First-principles data

According to DFT-r2SCAN, tetragonal Hg<sub>3</sub>ZnSe<sub>4</sub> [I-42m] has a theoretical density of 7.38 g/cm³, a formation energy with respect to competing phases of 11 meV atom⁻¹, an E<sub>coh</sub> of 2.02 eV per atom and an electronic DOS g(E<sub>F</sub>) of 0.00 per eV per atom.

At the r2SCAN+rVV10 level, triclinic LaMg<sub>2</sub>AsS<sub>5</sub> [P-1] shows a theoretical density of 3.74 g/cm³, a formation energy with respect to competing phases of 55 meV atom⁻¹ and an E<sub>coh</sub> of 4.39 eV per atom.

According to DFT-r2SCAN, orthorhombic Gd<sub>2</sub>HfO<sub>5</sub> [Cmcm] has a theoretical density of 7.42 g/cm³, a formation energy with respect to competing phases of 55 meV atom⁻¹ and an E<sub>coh</sub> of 7.30 eV per atom.

At the r2SCAN+rVV10 level, trigonal Nb<sub>2</sub>CTeSe [P321] shows a theoretical density of 7.02 g/cm³, a formation energy with respect to competing phases of 11 meV atom⁻¹, an E<sub>coh</sub> of 6.06 eV per atom and an electronic DOS g(E<sub>F</sub>) of 0.19 per eV per atom.

According to DFT-HSE06, monoclinic BiInSe<sub>3</sub> [P2<sub>1</sub>/m] has a theoretical density of 6.455 g/cm³, an average nearest-neighbor distance of 2.753 angstrom, an a-axis length of 6.856 angstrom, a lattice constant b of 4.086 angstrom, a lattice parameter c of 10.44 angstrom and a β angle of the conventional unit cell of 99.41 deg.

According to r2SCAN+rVV10, melt-quenched amorphous Sn<sub>17.4</sub>Zn<sub>10.8</sub>Ga<sub>7.4</sub>In<sub>3.1</sub>O<sub>61.3</sub> (remark: a learned potential made the glass) has a mass per unit volume of 6.18 g/cm³.

According to r2SCAN+rVV10, monoclinic KH<sub>2</sub>PO<sub>2</sub> [C2/c] has a theoretical density of 2.14 g/cm³, a formation energy with respect to competing phases of 38 meV atom⁻¹ and an E<sub>coh</sub> of 3.94 eV per atom.

According to r2SCAN+rVV10, amorphous Zn57Sn29Mg14 oxide (remark: a learned potential made the glass) has a density (d) of 5.735 g/cm³, a Young's modulus of 109.450 GPa, an average cation CN of 4.837, an average bond length of 2.027 angstrom and a ΔE<sub>f</sub> of -1.805 eV per atom.

At the DFT-r2SCAN level, hexagonal UCoAl [P-62m] shows a theoretical density of 10.7 g/cm³.

At the DFT-r2SCAN level, HoRuSi [Pnma] shows a theoretical density of 9.28 g/cm³, a formation energy with respect to competing phases of -22 meV atom⁻¹ and an electronic DOS g(E<sub>F</sub>) of 0.74 per eV per atom.

At the DFT-r2SCAN level, a-CuTiHf (atomic ratio Cu:Ti:Hf = 50:37:13) (remark: a learned potential made the glass) shows a density (d) of 8.037 g/cm³, an average coordination number Z of 12.287, an average bond length of 2.768 angstrom and a ΔE<sub>f</sub> of 0.004 eV per atom.

According to DFT-r2SCAN, Sr2Zr2Sb2OF2 [I4/mmm] has a theoretical density of 5.61 g/cm³.

At the DFT-r2SCAN level, monoclinic B<sub>4</sub>NP<sub>2</sub>As [Cm] shows a theoretical density of 3.811 g/cm³, an average nearest-neighbor distance of 1.797 angstrom, an a-axis length of 10.22 angstrom, a lattice constant b of 3.114 angstrom, a lattice parameter c of 5.395 angstrom and a β angle of the conventional unit cell of 99.95 deg.

According to r2SCAN+rVV10, melt-quenched amorphous Al<sub>22.2</sub>Si<sub>14.8</sub>O<sub>63</sub> (remark: a learned potential made the glass) has a mass per unit volume of 2.76 g/cm³.

According to DFT-r2SCAN, tetragonal SrPd<sub>2</sub>GaSn [P4/nmm] (remark: metallic, and in good metals electrons carry most of the heat) has a theoretical density of 7.47 g/cm³, a modulus of hydrostatic compression of 82.8 GPa, a θ<sub>D</sub> of 172 K and a minimum lattice contribution to the thermal conductivity of 0.47 W/(m K).

At the DFT-r2SCAN level, tetragonal Zr<sub>2</sub>MoGa<sub>2</sub> [P4/mbm] shows a theoretical density of 7.676 g/cm³, an average nearest-neighbor distance of 2.616 angstrom, an a-axis length of 6.978 angstrom, a lattice parameter c of 3.713 angstrom and an average Zr-site bond length (6 nearest neighbors) of 2.790 angstrom.

At the r2SCAN+rVV10 level, ScTe2 [P-3m1] shows a theoretical density of 5.50 g/cm³, a formation energy with respect to competing phases of 160 meV atom⁻¹, an E<sub>coh</sub> of 4.12 eV per atom and an electronic DOS g(E<sub>F</sub>) of 0.60 per eV per atom.

At the DFT-r2SCAN level, KIO4 [I41/a] shows a theoretical density of 3.71 g/cm³, a formation energy with respect to competing phases of 78 meV atom⁻¹ and an E<sub>coh</sub> of 3.00 eV per atom. When it is measured, the density is 3.618 g/cm³ (tetragonal, H0_4).

At the r2SCAN+rVV10 level, trigonal Ag<sub>3</sub>As<sub>2</sub> [P-3m1] shows a theoretical density of 8.01 g/cm³, a formation energy with respect to competing phases of 258 meV atom⁻¹, an E<sub>coh</sub> of 2.87 eV per atom and an electronic DOS g(E<sub>F</sub>) of 0.45 per eV per atom.

At the DFT-r2SCAN level, La3Sb5O12 [I-43m] shows a theoretical density of 5.77 g/cm³, a formation energy with respect to competing phases of -44 meV atom⁻¹ and an E<sub>coh</sub> of 5.30 eV per atom.

According to DFT-PBEsol, orthorhombic CaW<sub>15</sub>Rh<sub>48</sub> [Fmm2] has a theoretical density of 14.41 g/cm³, a formation energy with respect to competing phases of 8 meV atom⁻¹ and an electronic DOS g(E<sub>F</sub>) of 0.71 per eV per atom.

At the DFT-r2SCAN level, orthorhombic SrMg<sub>4</sub>Au [Pmma] shows a theoretical density of 4.16 g/cm³, a formation energy with respect to competing phases of 12 meV atom⁻¹, an E<sub>coh</sub> of 2.34 eV per atom and an electronic DOS g(E<sub>F</sub>) of 0.44 per eV per atom.

According to DFT-r2SCAN, Si62BP [P-43m] (no spin) has a theoretical density of 2.33 g/cm³ and an E<sub>coh</sub> of 4.67 eV per atom.

At the r2SCAN+rVV10 level, melt-quenched amorphous Si<sub>18.5</sub>B<sub>11.3</sub>Al<sub>6.5</sub>O<sub>63.7</sub> (remark: a learned potential made the glass) shows a mass per unit volume of 2.16 g/cm³.